Simulation summary

La3YO6 (R-3, No. 148) | MACE-MPA-0 (machine-learned potential) | volume of the unit cell (hexagonal axes) 1066 Å³ | number of formula units Z 6
NiAg4Cu3 (C2/m, No. 12) | PBEsol | conventional cell volume (Z = 2) 223.3 Å³
YMn4Al8 (I4/mmm, No. 139) | PBE | unit cell volume 392.6 Å³ | number of formula units Z 2 | volume per atom 15.10 Å³
CuSiAsS (Pca21, No. 29) | r2SCAN | volume of the conventional unit cell (Z = 4) 304.3 Å³
In4Au8Bi3Sb (Fmm2, No. 42) | PET-OMat-S (machine-learned potential) | cell volume (Z = 4) 1583 Å³ | volume per atom 24.74 Å³
Mg6VO8 (Fm-3m) | r2SCANh | unit cell volume 587.4 Å³ | number of atoms in the cell 60
Nb2AlC MAX phase (P63/mmc) | PBEsol | volume of the unit cell 114.5 Å³ | number of atoms in the cell 8 | volume per atom 14.31 Å³
In2NP (P-4m2, No. 115) | r2SCAN+rVV10 | unit-cell volume (4 atoms) 80.26 Å³